Simulation summary

* Rb3VO(CO3)(O2)2 (space group Cm, no. 8): DFT-HSE06 computed E_gap 4.13 eV
* SrRhAs2 (space group Cmcm, no. 63): DFT-r2SCAN computed E_gap 0.00 eV
* SrIn6Sn2 (space group P4/mmm, no. 123): DFT-HSE06 computed E_gap 0.00 eV
* Sr3Cr2HfO9 (space group C2, no. 5): DFT-HSE06 computed E_gap 2.43 eV
* KRhS2 (space group P-3m1, no. 164): DFT-HSE06 computed E_gap 2.22 eV
* RuGe0.75Si0.25 (space group P213, no. 198), random mixed crystal: DFT-HSE06 computed E_gap 0.62 eV
* anti-K2NiF4-type Ca4Bi2O: PBE0 computed E_gap 2.14 eV
* CaWO4 (space group I41/amd, no. 141): DFT-HSE06 computed E_gap 5.93 eV